r2SCAN run on TiTa2Sb (P42/mmc) finished: mean Bader charge (Ti) = 0.89 e, mean Bader charge (Ta) = 0.19 e, mean Bader charge (Sb) = -1.26 e
r2SCAN run on KTlSO4 (P21/m) finished: mean Bader charge (K) = 0.88 e, mean Bader charge (Tl) = 0.84 e, mean Bader charge (S) = 4.02 e, mean Bader charge (O) = -1.44 e
r2SCAN run on Al2CuFeIr2Ti2 (P-4m2) finished: mean Bader charge (Ti) = 1.47 e, mean Bader charge (Fe) = -0.50 e, mean Bader charge (Ir) = -2.85 e, mean Bader charge (Cu) = -0.55 e, mean Bader charge (Al) = 1.90 e
r²SCAN+rVV10 run on Ti2SbTe2 (R-3m) finished: mean Bader charge (Ti) = 1.39 e, mean Bader charge (Sb) = -1.28 e, mean Bader charge (Te) = -0.75 e
r²SCAN+rVV10 run on AsNa2RbS4 (I-42m) finished: mean Bader charge (Rb) = 0.82 e, mean Bader charge (Na) = 0.86 e, mean Bader charge (As) = 1.24 e, mean Bader charge (S) = -0.94 e
r²SCAN+rVV10 run on sodium lithium indium bromide (Na2LiInBr4) (Cmcm) finished: mean Bader charge (Na) = 0.87 e, mean Bader charge (Li) = 0.89 e, mean Bader charge (In) = 0.75 e, mean Bader charge (Br) = -0.85 e
r2SCAN run on Ta-Pt-Zn compound Ta4Pt5Zn (P4/mmm) finished: mean Bader charge (Ta) = 1.20 e, mean Bader charge (Pt) = -1.07 e, mean Bader charge (Zn) = 0.56 e
r²SCAN+rVV10 run on lithium thallium gallium chloride (LiTlGa2Cl8) (R-3) finished: mean Bader charge (Li) = 0.92 e, mean Bader charge (Tl) = 0.82 e, mean Bader charge (Ga) = 1.65 e, mean Bader charge (Cl) = -0.63 e
r2SCAN run on C4Mg3O12Pb (R32) finished: mean Bader charge (Pb) = 1.53 e, mean Bader charge (Mg) = 1.79 e, mean Bader charge (C) = 2.39 e, mean Bader charge (O) = -1.37 e
r²SCAN+rVV10 run on C22H26CdCl2N6O12 (P-1) finished: mean Bader charge (N) = -1.31 e, mean Bader charge (H) = 0.26 e, mean Bader charge (Cd) = 1.39 e, mean Bader charge (C) = 0.29 e, mean Bader charge (O) = -1.12 e, mean Bader charge (Cl) = 3.32 e
r2SCAN run on Eu2H2ICl (P4mm) finished: mean Bader charge (Eu) = 1.48 e, mean Bader charge (H) = -0.70 e, mean Bader charge (I) = -0.74 e, mean Bader charge (Cl) = -0.82 e
r2SCAN run on MgRhF6 (R-3) finished: mean Bader charge (Mg) = 1.81 e, mean Bader charge (Rh) = 2.08 e, mean Bader charge (F) = -0.65 e
r2SCAN run on Ti-V-Ru compound TiV2Ru (Immm) finished: mean Bader charge (Ti) = 1.21 e, mean Bader charge (V) = 0.30 e, mean Bader charge (Ru) = -1.81 e
r²SCAN+rVV10 run on C7H6NNaO3S2 (P212121) finished: mean Bader charge (Na) = 0.90 e, mean Bader charge (C) = 0.00 e, mean Bader charge (O) = -1.35 e, mean Bader charge (N) = -1.47 e, mean Bader charge (H) = 0.25 e, mean Bader charge (S) = 1.54 e
r2SCAN run on Sc-Co-In compound Sc3Co2In3 (P-62m) finished: mean Bader charge (Sc) = 1.46 e, mean Bader charge (Co) = -1.20 e, mean Bader charge (In) = -0.65 e
r2SCAN run on Mg-Ag-Ga compound Mg4Ag3Ga5 (P-1) finished: mean Bader charge (Mg) = 1.54 e, mean Bader charge (Ag) = -0.85 e, mean Bader charge (Ga) = -0.72 e